DFT results

crystal, space group, theory, result
tetragonal sodium zinc chloride Na2ZnCl4, "I-42m, no. 121", r2SCAN, conventional cell volume 353.4 Å³; number of atoms in the cell 14
hexagonal niobium aluminum carbide Nb5AlC2, "P-6m2, no. 187", r2SCAN, cell volume V (8 atoms) 119.5 Å³; volume per atom 14.94 Å³
In6N2AsPSb2, Cm, HSE06, volume of the conventional unit cell 604.1 Å³; number of atoms in the cell 24
tetragonal mercury fluoride HgF, "I4/mmm, no. 139", r2SCAN0, cell volume V 146.9 Å³; number of atoms in the cell 8
monoclinic SbTeI, "C2/m, no. 12", optB88-vdW, unit cell volume (12 atoms) 436.9 Å³
orthorhombic uranium cobalt silicide U3Co2Si7, "Cmmm, no. 65", r2SCAN, cell volume V 392.9 Å³; number of formula units Z 2
hexagonal CaMg3 intermetallic, "P6_3/mmc, no. 194", r2SCAN, unit cell volume 214.9 Å³; number of formula units Z 2
AgSbAsI, Pmc21, PBE, cell volume (8 atoms) 245.9 Å³
cubic vanadium oxide VO2, "Fm-3m, no. 225", AM05, cell volume V (12 atoms) 103.6 Å³; volume per atom 8.634 Å³
cubic CoPt intermetallic, "Pm-3m, no. 221", LDA, unit cell volume (2 atoms) 25.54 Å³
FePtNi2, P-3m1, AM05, unit cell volume (Z = 1) 48.04 Å³
rhombohedral calcium cobalt selenide Ca4CoSe5, "R-3m, no. 166", r2SCAN, "unit-cell volume (hexagonal axes, 30 atoms) 729.0 Å³"
trigonal Cd3Se2Te, "P-3m1, no. 164", PET-OMAD-S (machine-learned potential), conventional cell volume 143.1 Å³; number of formula units Z 1
tetragonal zinc manganese gallium sulfide ZnMnGa4S8, "P-4, no. 81", r2SCAN+rVV10, volume of the conventional unit cell (14 atoms) 293.6 Å³
Y5Lu3Sb8, R-3m, r2SCAN, "unit-cell volume (hexagonal axes, 48 atoms) 1406 Å³"
trigonal strontium silver telluride SrAg2Te2, "P-3m1, no. 164", PET-OMat-S (machine-learned potential), cell volume V 149.3 Å³; number of atoms in the cell 5